- Fe4Co8GaSi3 (R-3m): r2SCAN nearest neighbours (Fe–Co) 2.37 Å, nearest neighbours (Co–Si) 2.38 Å, nearest neighbours (Co–Ga) 2.45 Å
- Mg2CdZnO4 (P4mm): MACE-MPA-0+D3(BJ) (machine-learned potential) lowest optical phonon at the zone centre (negative if imaginary) 84.97 cm⁻¹
- Fe23B6 (010) (Cmmm): RPBE adsorption energy of N by RPBE -1.00 eV
- CuFe3(PO4)4 (Pm): r2SCAN+U shear modulus 45.7 GPa, Young's modulus 108 GPa, Poisson ratio 0.18, density 3.61 g/cm³, hydrostatic bulk modulus 55.3 GPa, universal anisotropy index 1.1
- Bi3Te (Pmm2): r2SCAN+rVV10 states at the Fermi level per eV per atom of its element (Bi 6s) 0.046, states at the Fermi level per eV per atom of its element (Bi 6p) 0.78, states at the Fermi level per eV per atom of its element (Te 5s) 0.085, states at the Fermi level per eV per atom of its element (Te 5p) 0.28
- Hf4Fe2Ga5 (P2/m): r2SCAN electrons per atom (filled shells, Ga 4p) 2.2, band centre from the Fermi level (filled shells, Ga 4p) -3.10 eV
- amorphous Ta61Ti28Hf11 oxide: r2SCAN+rVV10 (remark: a learned potential made the glass) Cahill-Pohl minimum thermal conductivity at 300 K 0.82 W/(m K), Cahill-Pohl minimum thermal conductivity at high temperature 0.89 W/(m K), longitudinal speed of sound 4.28 km/s, transverse speed of sound 2.32 km/s
- RbSmP4O12 (C2/c): HSE06 (remark: 4f levels left out) calculated least direct gap 7.43 eV
- AgAl6 (R-3): r2SCAN states at the Fermi level per eV per atom of its element (Ag 4d) 0.090, states at the Fermi level per eV per atom of its element (Al 3p) 0.24
- Sr2ZnN2 (I4/mmm), p-type carriers: r2SCAN with spin–orbit coupling (remark: The undoped crystal's own electrons and holes change the coefficient by 10 μV/K or more up to 10¹⁸ per cm³ at 900 K, and the second set's often at heavier doping and lower temperature too. Those values hang on the gap, and on giving electrons and holes the same relaxation time. r2SCAN usually makes a gap too narrow. HSE06 gives these bands a gap of 1.64 eV) Seebeck coefficient at 900 K (doping 1e+18 per cm³) 610 μV/K, Seebeck coefficient at 900 K (doping 1e+19 per cm³) 547 μV/K, Seebeck coefficient at 900 K (doping 1e+20 per cm³) 351 μV/K, Seebeck coefficient at 900 K (doping 1e+21 per cm³) 161 μV/K
- CaAuInGa (C2/m): HSEsol+SOC density of states within about 0.2 eV of the Fermi level 0.261 states/eV per atom
- KNaUBr6 (P-31c): r2SCAN+U mean Bader charge (K) 0.87 e, mean Bader charge (Na) 0.88 e, mean Bader charge (U) 2.28 e, mean Bader charge (Br) -0.67 e
- C3H7O2N (P-1): r2SCAN+rVV10 mean electron effective mass 3.40 electron masses
- NaMgF3 (Pnma): r2SCAN highest phonon frequency 596 cm-1, highest longitudinal phonon frequency at gamma 596 cm-1, mean phonon frequency 282 cm-1, Debye temperature of the mean phonon frequency 541 K, widest phonon gap 0 cm-1, zero point energy 52.5 meV/atom
- matlockite-type CaHCl, Y_Ca, 1/8 substitution: MS-PBEl net spin moment of the cell 1 μB, largest spin moment on one atom 0.476 μB
- Zn5Ga3 (Cmmm): r2SCAN (remark: elastically unstable) elastic constant (C11) 149 GPa, elastic constant (C12) 47.7 GPa, elastic constant (C13) 45.6 GPa, elastic constant (C22) 143 GPa, elastic constant (C23) 43.5 GPa, elastic constant (C33) 140 GPa